Computed values

Ni3In2Se2 (R-3m) by r2SCAN meta-GGA -> ⟨V<sub>Bader</sub>⟩(Ni) 12.8 Å^3, ⟨V<sub>Bader</sub>⟩(In) 19.0 Å^3, ⟨V<sub>Bader</sub>⟩(Se) 21.7 Å^3
monoclinic Li<sub>2</sub>PbSiSe<sub>2</sub>S<sub>2</sub> (#5) by r2SCAN meta-GGA -> ⟨V<sub>Bader</sub>⟩(Li) 3.9 Å^3, ⟨V<sub>Bader</sub>⟩(Pb) 26.0 Å^3, ⟨V<sub>Bader</sub>⟩(Si) 6.7 Å^3, ⟨V<sub>Bader</sub>⟩(Se) 35.9 Å^3, ⟨V<sub>Bader</sub>⟩(S) 32.4 Å^3
orthorhombic MgFeAl<sub>4</sub> (#51) by r2SCAN meta-GGA -> ⟨V<sub>Bader</sub>⟩(Mg) 6.7 Å^3, ⟨V<sub>Bader</sub>⟩(Fe) 30.9 Å^3, ⟨V<sub>Bader</sub>⟩(Al) 14.6 Å^3
monoclinic Ni<sub>4</sub>B<sub>3</sub> (#15) by r2SCAN meta-GGA -> ⟨V<sub>Bader</sub>⟩(Ni) 9.5 Å^3, ⟨V<sub>Bader</sub>⟩(B) 6.8 Å^3
C6H20N2S6 (P2/c) by r2SCAN+rVV10 -> ⟨V<sub>Bader</sub>⟩(C) 9.3 Å^3, ⟨V<sub>Bader</sub>⟩(H) 6.0 Å^3, ⟨V<sub>Bader</sub>⟩(N) 8.8 Å^3, ⟨V<sub>Bader</sub>⟩(S) 29.0 Å^3
tetragonal Hf<sub>2</sub>RuAu (#123) by r2SCAN meta-GGA -> ⟨V<sub>Bader</sub>⟩(Hf) 13.7 Å^3, ⟨V<sub>Bader</sub>⟩(Ru) 21.6 Å^3, ⟨V<sub>Bader</sub>⟩(Au) 23.8 Å^3
La4As2Cl3 (P-3m1) by r2SCAN+rVV10 -> ⟨V<sub>Bader</sub>⟩(La) 23.8 Å^3, ⟨V<sub>Bader</sub>⟩(As) 34.0 Å^3, ⟨V<sub>Bader</sub>⟩(Cl) 31.2 Å^3
monoclinic Ba<sub>2</sub>Ta<sub>6</sub>O<sub>15</sub>(TeO<sub>3</sub>)<sub>2</sub> (#12) by r2SCAN meta-GGA -> ⟨V<sub>Bader</sub>⟩(Ba) 24.3 Å^3, ⟨V<sub>Bader</sub>⟩(Ta) 9.2 Å^3, ⟨V<sub>Bader</sub>⟩(Te) 17.1 Å^3, ⟨V<sub>Bader</sub>⟩(O) 14.8 Å^3
monoclinic CuGaTeS (#9) by r2SCAN meta-GGA -> ⟨V<sub>Bader</sub>⟩(Cu) 15.3 Å^3, ⟨V<sub>Bader</sub>⟩(Ga) 15.3 Å^3, ⟨V<sub>Bader</sub>⟩(Te) 34.9 Å^3, ⟨V<sub>Bader</sub>⟩(S) 25.0 Å^3
rhombohedral Ga<sub>4</sub>Bi<sub>3</sub>As (#160) by r2SCAN+rVV10 -> ⟨V<sub>Bader</sub>⟩(Ga) 21.5 Å^3, ⟨V<sub>Bader</sub>⟩(Bi) 38.3 Å^3, ⟨V<sub>Bader</sub>⟩(As) 32.5 Å^3
orthorhombic Mg<sub>5</sub>IrAu<sub>2</sub> (#55) by r2SCAN meta-GGA -> ⟨V<sub>Bader</sub>⟩(Mg) 6.0 Å^3, ⟨V<sub>Bader</sub>⟩(Ir) 39.2 Å^3, ⟨V<sub>Bader</sub>⟩(Au) 34.8 Å^3
triclinic C<sub>26</sub>H<sub>31</sub>N<sub>3</sub>O<sub>6</sub> (#1) by r2SCAN+rVV10 -> ⟨V<sub>Bader</sub>⟩(C) 9.1 Å^3, ⟨V<sub>Bader</sub>⟩(H) 6.5 Å^3, ⟨V<sub>Bader</sub>⟩(O) 16.6 Å^3, ⟨V<sub>Bader</sub>⟩(N) 10.3 Å^3